Simulation summary

* Zr-Pt-Zn compound Zr6PtZn5 (No. 71): r2SCAN states at Fermi level with spin-orbit coupling 0.65 per eV per atom, cohesive energy with spin-orbit coupling 4.24 eV/atom
* Rb2BaAcF8 (I-4m2): r2SCAN states at Fermi level with spin-orbit coupling 0.94 per eV per atom
* Ba-Ag-Au compound BaAgAu10 (No. 47): r2SCAN states at Fermi level with spin-orbit coupling 0.25 per eV per atom
* silver platinum iodide (Ag2PtI5) (No. 8): r²SCAN+rVV10 states at Fermi level with spin-orbit coupling 0.14 per eV per atom
* V12Ga3Sb (Pmmm): r2SCAN states at Fermi level with spin-orbit coupling 0.97 per eV per atom
* magnesium cobalt antimonide (MgCoSb) (No. 129): r2SCAN states at Fermi level with spin-orbit coupling 0.45 per eV per atom
* iridium palladium antimonide (IrPdSb) (No. 11): r2SCAN states at Fermi level with spin-orbit coupling 0.23 per eV per atom
* Nb-W compound Nb6W (No. 148): r2SCAN states at Fermi level with spin-orbit coupling 1.19 per eV per atom, cohesive energy with spin-orbit coupling 6.53 eV/atom
* sodium manganese uranium telluride (Na3Mn2UTe6) (No. 12): r²SCAN+rVV10 states at Fermi level with spin-orbit coupling 0.07 per eV per atom
* thorium osmium bromide (Th2OsBr2) (No. 166): r²SCAN+rVV10 states at Fermi level with spin-orbit coupling 0.24 per eV per atom
* Ag2HgSnSe2S2 (No. 42): r²SCAN+rVV10 states at Fermi level with spin-orbit coupling 0.001 per eV per atom
* Mg-Ag-Sn compound Mg2Ag2Sn (No. 127): r2SCAN states at Fermi level with spin-orbit coupling 0.31 per eV per atom
* Sr-Au-Bi compound Sr5Au2Bi (No. 140): r2SCAN states at Fermi level with spin-orbit coupling 0.47 per eV per atom
* Sr-Rh-Ir compound Sr2RhIr (No. 38): r2SCAN states at Fermi level with spin-orbit coupling 0.49 per eV per atom
* yttrium uranium arsenide (Y4UAs5) (No. 87): r2SCAN states at Fermi level with spin-orbit coupling 0.39 per eV per atom
* Sr2Au6ZnGe (C2/m): r2SCAN states at Fermi level with spin-orbit coupling 0.30 per eV per atom
* CaPaNi2P2 (P-3m1): r2SCAN states at Fermi level with spin-orbit coupling 0.55 per eV per atom
* strontium magnesium tin silicide (SrMg2SnSi) (No. 107): r2SCAN states at Fermi level with spin-orbit coupling 0.23 per eV per atom
* Hf-V-Rh compound Hf2V3Rh (No. 166): r2SCAN states at Fermi level with spin-orbit coupling 0.47 per eV per atom, cohesive energy with spin-orbit coupling 5.58 eV/atom
* BaNiSn6 (R-3m): r2SCAN states at Fermi level with spin-orbit coupling 0.28 per eV per atom
* barium platinum selenide (Ba6Pt2Se) (No. 146): r2SCAN states at Fermi level with spin-orbit coupling 0.75 per eV per atom
* Ti2PtCu2AuZn2 (No. 115): r2SCAN states at Fermi level with spin-orbit coupling 0.63 per eV per atom
* Tc-Ir compound Tc3Ir (No. 194): r2SCAN states at Fermi level with spin-orbit coupling 0.90 per eV per atom
* thallium silver bismuth bromide (TlAgBiBr6) (No. 163): r²SCAN+rVV10 states at Fermi level with spin-orbit coupling 0.60 per eV per atom
* V-Ir-Pt compound V2Ir5Pt (No. 38): r2SCAN states at Fermi level with spin-orbit coupling 0.51 per eV per atom, cohesive energy with spin-orbit coupling 6.31 eV/atom
* InSn5Se6 (C2/m): r²SCAN+rVV10 states at Fermi level with spin-orbit coupling 0.28 per eV per atom
* Ca3Au2Zn3 (Cmcm): r2SCAN states at Fermi level with spin-orbit coupling 0.53 per eV per atom
* Sc6Bi2Sb3Te (No. 12): r²SCAN+rVV10 states at Fermi level with spin-orbit coupling 0.25 per eV per atom
* Ta-V-Mo compound TaVMo6 (No. 65): r2SCAN states at Fermi level with spin-orbit coupling 0.44 per eV per atom
* SrCa2LaAu4 (R-3m): r2SCAN states at Fermi level with spin-orbit coupling 0.67 per eV per atom
* CsRuOsO6 (Imma): r2SCAN states at Fermi level with spin-orbit coupling 0.25 per eV per atom
* nickel palladium neptunium oxide (Ni2PdNpO8) (No. 65): r²SCAN+U states at Fermi level with spin-orbit coupling 0.46 per eV per atom